DFT results

Q: What does r2SCAN give for a (100)-oriented surface of Bi₅Ga₂O₁₂ (space group No. 12)?
A: The r²SCAN adsorption energy E_ads of molecularly adsorbed NH₃ is -0.53 eV.

Q: What does r2SCAN give for a (110)-oriented surface of Pr₃Ni₆Si₂ (space group No. 229)?
A: The r²SCAN adsorption energy E_ads of molecularly adsorbed NH₃ is -0.84 eV.